Q: What does PET-MAD-S 1.6 (machine-learned potential) give for a neutral Au interstitial in MgAu6In [P-6m2] (24-atom cell, from the pure elements)?
A: The formation energy is 2.0 eV.

Q: What does r²SCAN+rVV10 give for a neutral vacant chlorine site in rhombohedral Nb6LuCl18 [R-3] (18f site at (0.03, 0.25, 0.94), Cl-rich conditions)?
A: The formation energy is 3.2 eV.

Task: estimate the r2SCAN meta-GGA result for a neutral vacant scandium site (site 2 of 2) in monoclinic ordered YSc1.5Ga0.5N3 [C2/m] (36-atom simulation cell, with respect to the elemental phases) (remark: doubtful: a missing or small moment may come from starting with too little spin, or none).
Answer: formation energy 9.6 eV

Task: estimate the r2SCAN meta-GGA result for a neutral W vacancy (site 1 of 4) in TaW2N3 [P3m1] (48-atom cell, from the pure elements).
Answer: formation energy 0.0 eV

Task: estimate the r2SCAN meta-GGA result for a neutral F vacancy (site 3 of 3) in CaCoF5 [C2/c] (28-atom cell, from the pure elements) (remark: not the ground state).
Answer: formation energy 2.9 eV

Q: What does optB86b-vdW give for a neutral vacant antimony site in hexagonal AuTi4SbN2 [P-6m2] (32-atom simulation cell, with respect to the elemental phases) (remark: doubtful: it includes the strain energy of another functional's geometry)?
A: The formation energy is 0.6 eV.

Q: What does HSE06 hybrid DFT give for a neutral aluminum-on-tin antisite in rhombohedral SnAl2CdO6 [R3] (40-atom simulation cell, with respect to the elemental phases) (remark: doubtful: it includes the strain energy of another functional's geometry)?
A: The formation energy is -0.7 eV.

Q: What does r2SCAN meta-GGA give for a neutral vacant gallium site in tetragonal GaAgGeSe4 [I-4] (56-atom simulation cell, with respect to the elemental phases)?
A: The formation energy is 3.6 eV.

Q: What does PET-OMAD-S (machine-learned potential) give for a neutral vacant strontium site in rhombohedral Y2Mg9Sr [R-3m] (48-atom simulation cell, with respect to the elemental phases)?
A: The formation energy is 2.1 eV.

Task: estimate the SG4 result for a neutral vacant scandium site in monoclinic ZrHf2ScN4 [P2/m] (32-atom simulation cell, with respect to the elemental phases) (remark: doubtful: it includes the strain energy of another functional's geometry).
Answer: formation energy 3.8 eV

Task: estimate the r2SCAN meta-GGA result for a neutral niobium-on-silicon antisite in tetragonal Fe4Nb5Si4 [I4/m] (26-atom simulation cell, with respect to the elemental phases).
Answer: formation energy 4.4 eV

Q: What does r2SCAN meta-GGA give for a neutral sulfur-on-tin antisite (site 2 of 2) in trigonal ordered TaSnS3.5Se0.5 [P3m1] (48-atom simulation cell, with respect to the elemental phases) (remark: doubtful: it includes the strain energy of another functional's geometry)?
A: The formation energy is 3.1 eV.

Q: What does r2SCAN meta-GGA give for a neutral N vacancy in Ta3N5 [Cmcm] (site 8f at 0 0.31 0.07, N-rich)?
A: The formation energy is 2.9 eV.

Q: What does DFT (PBEsol) give for a neutral vacant carbon site in tetragonal Al2CO [P-4m2] (32-atom simulation cell, with respect to the elemental phases)?
A: The formation energy is 2.4 eV.

Task: estimate the r2SCAN meta-GGA result for a neutral vacant scandium site (site 4 of 6) in monoclinic ordered Sc0.75In0.125Al0.125N [Cm] (32-atom simulation cell, with respect to the elemental phases).
Answer: formation energy 9.8 eV

Q: What does TM give for a neutral vacant sulfur site (site 1 of 7) in triclinic P2S7 [P-1] (36-atom cell, P-rich growth conditions) (remark: doubtful: it includes the strain energy of another functional's geometry)?
A: The formation energy is 1.3 eV.

Q: What does PET-OMat-S+D3(BJ) (machine-learned potential) give for a neutral P vacancy (site 1 of 2) in Ga2PAs [Pmc21] (32-atom cell, from the pure elements)?
A: The formation energy is 3.0 eV.

Q: What does optB86b-vdW give for a neutral O vacancy (site 1 of 8) in TiGeO4 [Cm] (36-atom cell, from the pure elements) (remark: doubtful: it includes the strain energy of another functional's geometry)?
A: The formation energy is 4.4 eV.

Task: estimate the r²SCAN+rVV10 result for a neutral vacant antimony site in AlSb (at the Sb-rich extreme).
Answer: formation energy 4.2 eV

Q: What does r2SCAN meta-GGA give for a neutral Ga vacancy in MgPdGa [P-62m] (Ga-rich)?
A: The formation energy is 1.4 eV.

Task: estimate the r2SCAN meta-GGA result for a neutral In vacancy in InHf4N3 [P63/mmc] (In-rich).
Answer: formation energy 2.4 eV

Task: estimate the r2SCAN meta-GGA result for a neutral vacant potassium site in orthorhombic KTaP4O13 [P212121] (at the K-rich extreme).
Answer: formation energy 7.4 eV

Task: estimate the r2SCAN meta-GGA result for a neutral Fe vacancy (site 1 of 2) in Fe6AlGe [P-6m2] (24-atom cell, from the pure elements).
Answer: formation energy 1.3 eV

Q: What does r²SCAN+SOC give for the neutral nitrogen self-interstitial in trigonal Ti4ZrHfN6 [P3m1] (48-atom simulation cell, with respect to the elemental phases) (remark: doubtful: it includes the strain energy of another functional's geometry)?
A: The formation energy is 4.1 eV.